Q: What does PET-MAD-S 1.6 (machine-learned potential) give for Pt2CuAl (space group I4/mmm)?
A: The bulk elastic modulus is 192 GPa.

Q: What does r²SCAN give for MgNiTi4N6 (space group #12)?
A: The V/N is 10.2 Å^3/atom.

Q: What does r²SCAN+U give for Bi2MgCrO6 (space group #2)?
A: The EFG Vzz (Bi) is -13.6 ×10²¹ V/m², the ηQ(Bi) is 0.16, the Bi quadrupolar coupling magnitude is 139 MHz, the highest NQR transition frequency for Bi is 23.1 MHz, the EFG Vzz (Mg) is -0.63 ×10²¹ V/m² and the ηQ(Mg) is 0.54.

Q: What does r²SCAN give for Y2Pd4Ga3Ge (space group P-4m2)?
A: The Drude plasma energy ħΩ_p is 4.08 eV, the rms Fermi velocity ⟨v_F²⟩^(1/2) is 4.81 ×10⁵ m/s, the bulk resistivity × electron mean free path is 15.6 ×10⁻¹⁶ Ω m², the smallest principal plasma frequency is 2.42 eV, the maximum plasma energy ħω_p is 4.69 eV and the resistivity × MFP along the best axis is 11.6 ×10⁻¹⁶ Ω m².

Task: estimate the PET-OMat-S (machine-learned potential) result for FeV (space group Pm-3m) (-2% biaxial strain in the (001) plane) (remark: without LO-TO splitting).
Answer: highest optical phonon frequency at Γ 211 1/cm

Q: What does r²SCAN+rVV10 give for PbCd2Cl6 (space group #162)?
A: The hull distance is 25 meV/atom, the cohesion energy is 2.93 eV/atom, the mass density is 4.42 g/cm³ and the formation energy per atom including spin-orbit coupling is -1.378 eV/atom.

When ZnAl2S4 (β', P63mc) is measured, the density is 2.63 g/cm³ (298 K).
Q: What does r²SCAN give for ZnAl2S4 (space group Cm)?
A: The mass density is 2.53 g/cm³ and the cohesion energy is 4.00 eV/atom.

Q: What does LDA give for the (110) surface of MnFeAs (space group #216) (9.6 Å thick film) (remark: doubtful)?
A: The theoretical E_gap is 0.00 eV.